First-principles data

| Formula | Space group | System | Theory | Remark | Result |
|---|---|---|---|---|---|
| C$_{17}$H$_{16}$O$_5$ | P$\bar{1}$ | - | r2SCAN+rVV10 | - | hole eff. mass (8° from [110]) 15 m_0; effective mass of holes at 19° to the ab-plane normal 22 m_0; hole eff. mass (18° from [1$\bar{1}$0]) 48 m_0 |
| CaBi$_2$PdO$_6$ | R3 | - | r2SCAN | - | conduction-band effective mass 1.20 m_0 |
| NiPd$_3$ | Cmmm | keeping the PtPd$_3$ lattice | HSE06 | - | bulk elastic modulus 135 GPa |
| AgAlTeSe | I2$_1$2$_1$2$_1$ | silver vacancy, in the growth regime where the defect forms most readily | r2SCAN+rVV10 with HSE06 band edges | - | defect formation energy E^f for a mid-gap Fermi level 0.08 eV |
| La$_4$Si$_2$O$_7$Se$_3$ | I4$_1$/amd | fluorine atom occupying a selenium lattice site, 4a site (0, 0.75, 0.12), most favorable growth conditions for the defect | r2SCAN with HSE06 band edges | - | defect formation energy E^f for a mid-gap Fermi level 0.37 eV |
| Ti$_7$Bi$_2$ | P$\bar{6}$2m | - | r2SCAN | - | average QTAIM atomic volume of Ti 15.7 Å³; average QTAIM atomic volume of Bi 32.3 Å³ |
| La$_5$Sn$_3$C | P6$_3$/mcm | - | r2SCAN | - | density ρ 6.41 g/cm^3 |
| LaFeSi$_2$ (11$\bar{2}$0) surface | R$\bar{3}$m | 5.9 Å thick film | r2SCAN | doubtful | DOS within ~0.2 eV of E$_F$ 0.961 states/eV per atom |
| Au$_6$In$_5$Bi | R32 | uniaxially strained by +4.5% along [1$\bar{1}$00] | PBEsol | doubtful | ΔE vs. the undeformed cell 6.046 meV per atom |
| Ga4P3Sb | Amm2 | - | PET-OMat-S+D3(BJ) (machine-learned potential) | - | volume per atom 22.2 Å³/atom |
| C10H11ClCuN4O | P-1 | - | HSE06 | - | theoretical minimum direct energy gap 3.40 eV |
| CaPtSiGe2 | I4mm | +2.4% biaxial strain in the (110) plane, other dimensions held | PBEsol | - | lowest optical phonon frequency at Γ (imaginary shown as negative) 93.41 cm-1 |